DFT results

RuZr6Si2 [P-62m] / PET-MAD-S 1.6 (machine-learned potential) / volume of the unit cell (9 atoms): 178.9 Å³
Al3CuTi2 [R-3m] / DFT-r2SCAN / volume of the unit cell (hexagonal axes): 272.2 Å³ / number of formula units Z: 3 / volume per atom: 15.12 Å³
Mn2Si3 [P-4c2] / DFT-r2SCAN / volume of the unit cell (Z = 4): 250.0 Å³ / volume per atom: 12.50 Å³
VLa2ZnO6 [R-3] / DFT-PBEsol / volume of the unit cell (hexagonal axes): 354.4 Å³ / number of formula units Z: 3 / volume per atom: 11.81 Å³
TiU3Tl2O12 [R-3m] / DFT-r2SCAN / volume of the unit cell (hexagonal axes, 54 atoms): 960.7 Å³
In2TeS [R-3m] / PET-MAD-S 1.6 (machine-learned potential) / volume of the unit cell (hexagonal axes): 315.6 Å³ / number of formula units Z: 3
Th2Se3S3 [Pm] / rVV10 / volume of the unit cell (8 atoms): 224.6 Å³
Be2SbN3 [Cmc21] / r2SCANh / volume of the unit cell: 231.2 Å³ / number of atoms in the cell: 24
ThCmO2(BO3) [Cm] / DFT-r2SCAN / volume of the unit cell (16 atoms): 211.8 Å³
Li3AsSe4 [P-43m] / DFT-r2SCAN / volume of the unit cell (8 atoms): 190.6 Å³ / volume per atom: 23.83 Å³
Rb2AgNbSe4 [Fddd] / r2SCAN+rVV10 / volume of the unit cell: 2021 Å³ / number of atoms in the cell: 64
SnCs2Br2Cl2I2 [Fmmm] / DFT (LDA) / volume of the unit cell (36 atoms): 1223 Å³
Mo3NbSc2 [R-3m] / mBEEF / volume of the unit cell (hexagonal axes, 18 atoms): 331.6 Å³ / volume per atom: 18.42 Å³
Au6NbHf [C2/m] / DFT-r2SCAN / volume of the unit cell (Z = 2): 283.4 Å³
Hf3Zn2 [P4/mmm] / DFT-r2SCAN / volume of the unit cell: 186.4 Å³ / number of formula units Z: 2
Pt2TeSSe2 [C2/m] / HSE06+D3(BJ) (remark: doubtful: it relaxed to a cell whose proportions differ from the given one's by over 8%) / volume of the unit cell: 485.2 Å³ / number of atoms in the cell: 24
GaMn6ZrGe5 [P-6m2] / SevenNet-0 (machine-learned potential) / volume of the unit cell (13 atoms): 184.3 Å³
Ge3S4Se2 [P3m1] / r2SCAN+D3(BJ) / volume of the unit cell (9 atoms): 186.8 Å³
barium metaphosphate (BaP2O6) [P21/c] / r2SCAN+rVV10 / volume of the unit cell (36 atoms): 495.7 Å³
Sn3PbBa2O9 [P4/mmm] / DFT-PBE / volume of the unit cell (15 atoms): 216.2 Å³
TaLiO2F2 [I-4m2] / r2SCAN+rVV10 / volume of the unit cell (12 atoms): 142.3 Å³
LiCoPO4 [Pc] / r2SCAN+U / volume of the unit cell: 168.4 Å³ / number of formula units Z: 2
W6Ag [C2/m] / DFT-r2SCAN / volume of the unit cell: 224.9 Å³ / number of atoms in the cell: 14 / volume per atom: 16.06 Å³
sodium cuprate(III) (NaCuO2) [R-3m] / r2SCAN+U / volume of the unit cell (hexagonal axes): 120.4 Å³ / number of atoms in the cell: 12